With TM, we obtain for the (010) surface of Bi2Te2Se (space group P21/m) (10.8 Å film) (remark: doubtful: the cell's symmetry or starting geometry may have kept it from a lower structure) a surface ionization energy of 5.1 eV.

With r2SCAN, we obtain for a (100)-oriented surface of Be2Y2GeO7 (space group P-42_1m, no. 113) a surface ionization energy of 6.2 eV.